{"compound": "Ag2 Mg2 Sr1", "space_group": "I4/mmm", "method": "r²SCAN", "unscreened plasma energy of free electrons [eV]": 5.51, "least unscreened plasma energy over polarisations [eV]": 5.04, "lowest plasmon [eV]": 8.33, "plasmonic quality −ε1/ε2 at 633 nm": 3.1, "sunlight absorbed by an opaque piece [%]": 16, "daylight through a 10 nm film [%]": 49}
{"compound": "Ba1 Ni2 Rh1", "space_group": "R3̄m", "method": "r²SCAN", "unscreened plasma energy of free electrons [eV]": 2.75, "least unscreened plasma energy over polarisations [eV]": 0.49, "lowest plasmon [eV]": 7.07, "plasmonic quality −ε1/ε2 at 633 nm": 0.22, "sunlight absorbed by an opaque piece [%]": 40}
{"compound": "LaPtSn2", "space_group": "Cmcm", "method": "r²SCAN", "unscreened plasma energy of free electrons [eV]": 3.44, "least unscreened plasma energy over polarisations [eV]": 2.69, "lowest plasmon [eV]": 13.33, "sunlight absorbed by an opaque piece [%]": 48, "daylight through a 10 nm film [%]": 24, "width of hyperbolic range [eV]": 0.00}
{"compound": "Ir1 Rh5", "space_group": "Cmmm", "method": "r²SCAN", "unscreened plasma energy of free electrons [eV]": 8.80, "least unscreened plasma energy over polarisations [eV]": 8.21, "lowest plasmon [eV]": 9.15, "plasmonic quality −ε1/ε2 at 633 nm": 1.1, "sunlight absorbed by an opaque piece [%]": 17, "daylight through a 10 nm film [%]": 9}
{"compound": "Ca2 Ge3 Pd1", "space_group": "Fmmm", "method": "r²SCAN", "unscreened plasma energy of free electrons [eV]": 3.30, "least unscreened plasma energy over polarisations [eV]": 2.50, "lowest plasmon [eV]": 13.88, "sunlight absorbed by an opaque piece [%]": 55, "daylight through a 10 nm film [%]": 27, "width of hyperbolic range [eV]": 0.00}
{"compound": "Ag1 Al2 Sc4 Zn1", "space_group": "R3̄m", "method": "r²SCAN", "unscreened plasma energy of free electrons [eV]": 3.10, "lowest plasmon [eV]": 13.22, "plasmonic quality −ε1/ε2 at 633 nm": 0.05, "sunlight absorbed by an opaque piece [%]": 47, "daylight through a 10 nm film [%]": 27, "width of hyperbolic range [eV]": 0.00}
{"compound": "La2Zn4SnGe3", "space_group": "P-4m2", "method": "r²SCAN", "unscreened plasma energy of free electrons [eV]": 4.59, "least unscreened plasma energy over polarisations [eV]": 1.76, "lowest plasmon [eV]": 13.69, "plasmonic quality −ε1/ε2 at 633 nm": 0.07, "sunlight absorbed by an opaque piece [%]": 37, "daylight through a 10 nm film [%]": 17}
{"compound": "Bi1 C1 Y2", "space_group": "P6₃/mmc", "method": "r²SCAN", "unscreened plasma energy of free electrons [eV]": 4.13, "least unscreened plasma energy over polarisations [eV]": 1.09, "lowest plasmon [eV]": 14.13, "sunlight absorbed by an opaque piece [%]": 47, "width of hyperbolic range [eV]": 0.24}
{"compound": "Ca1 Sc1 Zn4", "space_group": "F4̄3m", "method": "r²SCAN", "unscreened plasma energy of free electrons [eV]": 4.91, "lowest plasmon [eV]": 12.19, "plasmonic quality −ε1/ε2 at 633 nm": 1.5, "sunlight absorbed by an opaque piece [%]": 32, "daylight through a 10 nm film [%]": 45, "mean interband ε2 from 800 to 2500 nm": 42}
{"compound": "Cu1 In2", "space_group": "C2/c", "method": "r²SCAN", "unscreened plasma energy of free electrons [eV]": 9.10, "least unscreened plasma energy over polarisations [eV]": 8.97, "lowest plasmon [eV]": 11.89, "plasmonic quality −ε1/ε2 at 633 nm": 0.98, "sunlight absorbed by an opaque piece [%]": 17, "daylight through a 10 nm film [%]": 13}
{"compound": "Ag4 Ca3 Y1", "space_group": "P4/mmm", "method": "r²SCAN", "unscreened plasma energy of free electrons [eV]": 5.41, "least unscreened plasma energy over polarisations [eV]": 5.22, "lowest plasmon [eV]": 10.27, "plasmonic quality −ε1/ε2 at 633 nm": 0.72, "sunlight absorbed by an opaque piece [%]": 32, "daylight through a 10 nm film [%]": 52}
{"compound": "YMgAgAu", "space_group": "F-43m", "method": "r²SCAN", "unscreened plasma energy of free electrons [eV]": 5.75, "lowest plasmon [eV]": 11.54, "plasmonic quality −ε1/ε2 at 633 nm": 1.7, "sunlight absorbed by an opaque piece [%]": 30, "daylight through a 10 nm film [%]": 59, "mean interband ε2 from 800 to 2500 nm": 29}
{"compound": "Ag1 Ce1 Sb2", "space_group": "P4/nmm", "method": "r²SCAN+rVV10", "unscreened plasma energy of free electrons [eV]": 3.17, "sunlight absorbed by an opaque piece [%]": 48, "daylight through a 10 nm film [%]": 27, "mean interband ε2 from 800 to 2500 nm": 20}
{"compound": "Ge4 Ir4 Sr3", "space_group": "I4̄3m", "method": "r²SCAN", "unscreened plasma energy of free electrons [eV]": 2.17, "lowest plasmon [eV]": 13.73, "sunlight absorbed by an opaque piece [%]": 53, "daylight through a 10 nm film [%]": 36, "mean interband ε2 from 800 to 2500 nm": 25}
{"compound": "TaNi6In", "space_group": "P4/mmm", "method": "r²SCAN", "unscreened plasma energy of free electrons [eV]": 2.36, "least unscreened plasma energy over polarisations [eV]": 2.23, "lowest plasmon [eV]": 15.02, "plasmonic quality −ε1/ε2 at 633 nm": 0.40, "sunlight absorbed by an opaque piece [%]": 35, "daylight through a 10 nm film [%]": 18}
{"compound": "Ru6 Ta5 Zr1", "space_group": "P2/m", "method": "r²SCAN", "unscreened plasma energy of free electrons [eV]": 4.39, "least unscreened plasma energy over polarisations [eV]": 3.54, "lowest plasmon [eV]": 16.36, "sunlight absorbed by an opaque piece [%]": 42, "daylight through a 10 nm film [%]": 18, "width of hyperbolic range [eV]": 0.00}